compound, symmetry, system, functional, remark, result
clinopyroxene CaGe₂O₆Zn, -, "V_O center, site 8f at 0.14 0.26 0.66", DD-RSH-CAM, further charges may be stable, ε(+2/0) − E_v 4.02 eV; E_c − ε(+2/0) 2.33 eV
NH4LiSO4, Pna21, -, DFT-r2SCAN, -, N 2p electron count per atom (filled states) 4.2; normalized first moment of the occupied N 2p projected density of states about the VBM -7.01 eV; H 1s electron count per atom (filled states) 0.5; normalized first moment of the occupied H 1s projected density of states about the VBM -7.16 eV; S 3p electron count per atom (filled states) 1.2; normalized first moment of the occupied S 3p projected density of states about the VBM -5.79 eV
K2Se2O7, C2/c, -, DFT-r2SCAN, -, pressure shift rate of the highest-frequency vibrational mode 7.0 cm-1/GPa; mode Grüneisen parameter γ(ω_max) 0.19; minimum Grüneisen coefficient of vibrational modes with wavenumbers of at least 50 cm-1 -0.01; volumetric elastic modulus 26 GPa
lead sulfide, "Cmcm, no. 63", V_S center, r²SCAN+rVV10 with HSE06 band edges, further charges may be stable, "zero-phonon transition energy for hole capture by the q = +1 defect 0.95 eV; lattice reorganization energy λ (h⁺ capture, initial q = +1) 0.62 eV; ⟨ħω⟩ (h⁺ capture, initial q = +1) 12 meV; HR factor S, lower limit (h⁺ capture, charge state +1) 52.7; classical barrier ΔE_b for non-radiative hole capture in the +1 charge state 0.04 eV"
B₃InO₉Sr₃, "R3̄, no. 148", -, DFT-r2SCAN, -, formation energy relative to the convex hull 0.0 meV atom⁻¹; energy of cohesion 6.11 eV per atom; mass density 4.67 g/cc
SnP4O12, C2/c, -, r²SCAN shifted to the HSE06 gap, -, threshold energy for direct absorption of 1 per micrometer 5.87 eV; computed blueshift of the absorption onset from the bandgap 0.87 eV; threshold energy for direct absorption of 10 per micrometer 7.34 eV; α_direct at λ = 589 nm 0.00 per μm; ideal solar cell efficiency for a 0.5 μm thick absorber with direct absorption only 0.0 %
MoSi2N4 on SnSe2, -, -, r²SCAN+rVV10, -, interfacial binding energy (E_b) 15.9 meV/Å^2; interlayer separation 3.43 Å; interface dipole potential step -0.123 eV
AuO₃V, "Cmcm, no. 63", -, DFT-r2SCAN, -, formation energy per atom -1.73 eV per atom